Calculated properties

PdCuTe4 in P2/m
functional: SevenNet-0 (machine-learned potential)
shear modulus (Hill average): 6.24 GPa
Young's modulus (Hill average): 17.87 GPa
Poisson's ratio (Hill average): 0.431
longitudinal speed of sound in a polycrystal: 2.636 km/s
transverse speed of sound in a polycrystal: 0.916 km/s
elastic Debye temperature: 105.6 K

Sc3SbO3 in C2/m
functional: SevenNet-l3i5 (machine-learned potential)
shear modulus (Hill average): 20.86 GPa
Young's modulus (Hill average): 57.68 GPa
Poisson's ratio (Hill average): 0.383
longitudinal speed of sound in a polycrystal: 4.924 km/s
transverse speed of sound in a polycrystal: 2.147 km/s
elastic Debye temperature: 286.7 K

cinnabar (HgS) in P3221
functional: r²SCAN+D3(BJ)
shear modulus (Hill average): 13.79 GPa
Young's modulus (Hill average): 34.45 GPa
elastic constant C11: 38.31 GPa
elastic constant C12: 9.74 GPa
elastic constant C13: 16.07 GPa
experiment: C11 35.36 GPa (cinnabar, single crystal), C12 7.02 GPa (cinnabar, single crystal), C13 8.66 GPa (cinnabar, single crystal)

ZrMo3 in Fm-3m, cell parameters taken from TiMo3
functional: EAM (force field)
shear modulus (Hill average): 108.0 GPa
Young's modulus (Hill average): 286.6 GPa
elastic constant C11: 411.2 GPa
elastic constant C12: 210.1 GPa
elastic constant C44: 113.2 GPa
Poisson's ratio (Hill average): 0.328

Cd2SnS2Se in P3m1
functional: PBEsol
shear modulus (Hill average): 29.64 GPa
Young's modulus (Hill average): 78.20 GPa
elastic constant C11: 111.3 GPa
elastic constant C12: 51.93 GPa
elastic constant C13: 54.82 GPa
elastic constant C33: 102.3 GPa

In3AlP2Sb2 in P3m1
functional: MACE-MPA-0 (machine-learned potential)
shear modulus (Hill average): 21.34 GPa
Young's modulus (Hill average): 56.44 GPa
elastic constant C11: 80.17 GPa
elastic constant C12: 41.90 GPa
elastic constant C13: 32.26 GPa
elastic constant C33: 105.1 GPa

ZnGaSn in Fmmm
functional: PET-OMat-S (machine-learned potential)
remark: doubtful: it relaxed to a cell whose proportions differ from the given one's by over 8%
shear modulus (Hill average): 7.30 GPa
Young's modulus (Hill average): 20.95 GPa
Poisson's ratio (Hill average): 0.434
longitudinal speed of sound in a polycrystal: 3.084 km/s
transverse speed of sound in a polycrystal: 1.051 km/s
elastic Debye temperature: 128.5 K

Nb2Mn3Au in P63/mmc
functional: MACE-MPA-0 (machine-learned potential)
shear modulus (Hill average): 51.17 GPa
Young's modulus (Hill average): 139.9 GPa
elastic constant C11: 278.1 GPa
elastic constant C12: 183.1 GPa
elastic constant C13: 112.6 GPa
elastic constant C33: 235.7 GPa

Be4Te3O in P-43m
functional: AM05
shear modulus (Hill average): 46.87 GPa
Young's modulus (Hill average): 116.5 GPa
elastic constant C11: 117.4 GPa
elastic constant C12: 54.80 GPa
elastic constant C44: 61.41 GPa
Poisson's ratio (Hill average): 0.243

NbRuMo2 in F-43m
functional: PET-OMAD-S (machine-learned potential)
shear modulus (Hill average): 86.68 GPa
Young's modulus (Hill average): 233.0 GPa
elastic constant C11: 369.1 GPa
elastic constant C12: 188.6 GPa
elastic constant C44: 84.38 GPa
Poisson's ratio (Hill average): 0.344

Co3Ni3Pt2 in Pmmm, 1 + 1 superlattice
functional: EAM (force field)
shear modulus (Hill average): 60.13 GPa
Young's modulus (Hill average): 164.0 GPa
Poisson's ratio (Hill average): 0.363
longitudinal speed of sound in a polycrystal: 4.604 km/s
transverse speed of sound in a polycrystal: 2.132 km/s
elastic Debye temperature: 315.3 K

TaWAu8 in Cmmm
functional: PET-OMAD-S (machine-learned potential)
shear modulus (Hill average): 34.26 GPa
Young's modulus (Hill average): 96.75 GPa
Poisson's ratio (Hill average): 0.412
longitudinal speed of sound in a polycrystal: 3.442 km/s
transverse speed of sound in a polycrystal: 1.333 km/s
elastic Debye temperature: 176.0 K

Zn2Si2P2SbAs in P1
functional: MACE-MPA-0 (machine-learned potential)
shear modulus (Hill average): 31.91 GPa
Young's modulus (Hill average): 83.55 GPa
highest zone-centre vibration of the computed cell: 419.5 cm⁻¹
energy of mixing from ZnSiPAs and ZnSiPSb in the Cc structure: 10.46 meV/atom
Poisson's ratio (Hill average): 0.309
longitudinal speed of sound in a polycrystal: 5.256 km/s

Zr2Rh12AlGa in I4/mmm
functional: PET-OMAD-S (machine-learned potential)
shear modulus (Hill average): 99.08 GPa
Young's modulus (Hill average): 258.7 GPa
highest zone-centre vibration of the computed cell: 288.6 cm⁻¹
energy of mixing from ZrRh6Ga and ZrRh6Al in the P4/mmm structure: -0.167 meV/atom
Poisson's ratio (Hill average): 0.305
longitudinal speed of sound in a polycrystal: 5.656 km/s

CsAlBiH in P3m1
functional: SevenNet-l3i5 (machine-learned potential)
shear modulus (Hill average): 7.21 GPa
Young's modulus (Hill average): 18.36 GPa
elastic constant C11: 25.94 GPa
elastic constant C12: 12.88 GPa
elastic constant C13: 5.25 GPa
elastic constant C33: 24.61 GPa

CrRh2Pb in I4/mmm
functional: MACE-MPA-0 (machine-learned potential)
shear modulus (Hill average): 45.51 GPa
Young's modulus (Hill average): 123.5 GPa
highest zone-centre vibration of the computed cell: 186.2 cm⁻¹
Poisson's ratio (Hill average): 0.357
longitudinal speed of sound in a polycrystal: 4.176 km/s
transverse speed of sound in a polycrystal: 1.969 km/s

LaAuSi in P63/mmc
functional: MACE-MPA-0 (machine-learned potential)
shear modulus (Hill average): 37.76 GPa
Young's modulus (Hill average): 95.31 GPa
elastic constant C11: 140.0 GPa
elastic constant C12: 46.90 GPa
elastic constant C13: 42.60 GPa
elastic constant C33: 79.98 GPa

In8NAs4Sb3 in R3m
functional: PET-OMat-S (machine-learned potential)
shear modulus (Hill average): 13.84 GPa
Young's modulus (Hill average): 37.56 GPa
elastic constant C11: 58.41 GPa
elastic constant C12: 41.09 GPa
elastic constant C13: 27.34 GPa
elastic constant C33: 87.06 GPa

NbVO5 in Ama2
functional: HSE06
shear modulus (Hill average): 10.16 GPa
Young's modulus (Hill average): 28.91 GPa
highest zone-centre vibration of the computed cell: 1080 cm⁻¹
energy of mixing from V2O5 and Nb2O5 in the Cc structure: -30.69 meV/atom
Poisson's ratio (Hill average): 0.422
longitudinal speed of sound in a polycrystal: 5.348 km/s

TiCu5 in Cmmm
functional: MACE-MPA-0 (machine-learned potential)
shear modulus (Hill average): 42.09 GPa
Young's modulus (Hill average): 113.8 GPa
Poisson's ratio (Hill average): 0.351
longitudinal speed of sound in a polycrystal: 4.832 km/s
transverse speed of sound in a polycrystal: 2.312 km/s
elastic Debye temperature: 330.5 K

In4NPAs2 in P-4m2
functional: MACE-MPA-0 (machine-learned potential)
shear modulus (Hill average): 25.50 GPa
Young's modulus (Hill average): 68.08 GPa
elastic constant C11: 109.2 GPa
elastic constant C12: 40.47 GPa
elastic constant C13: 57.22 GPa
elastic constant C33: 91.17 GPa

HfAl2F8 in C2/m
functional: r2SCAN
shear modulus (Hill average): 20.83 GPa
Young's modulus (Hill average): 55.84 GPa
Poisson's ratio (Hill average): 0.340
longitudinal speed of sound in a polycrystal: 4.420 km/s
transverse speed of sound in a polycrystal: 2.175 km/s

CsGeSbBr6 in P312
functional: MACE-MPA-0 (machine-learned potential)
shear modulus (Hill average): 4.15 GPa
Young's modulus (Hill average): 11.05 GPa
elastic constant C11: 17.35 GPa
elastic constant C12: 9.22 GPa
elastic constant C13: 7.11 GPa
elastic constant C33: 16.27 GPa

Mg2ZnN2 in C2/m
functional: PET-OMat-S (machine-learned potential)
shear modulus (Hill average): 42.27 GPa
Young's modulus (Hill average): 109.5 GPa
Poisson's ratio (Hill average): 0.295
longitudinal speed of sound in a polycrystal: 6.482 km/s
transverse speed of sound in a polycrystal: 3.497 km/s
elastic Debye temperature: 486.3 K

In3P2As in I-4m2
functional: GFN1-xTB (tight binding)
shear modulus (Hill average): 20.86 GPa
Young's modulus (Hill average): 56.29 GPa
elastic constant C11: 95.58 GPa
elastic constant C12: 38.89 GPa
elastic constant C13: 52.62 GPa
elastic constant C33: 81.67 GPa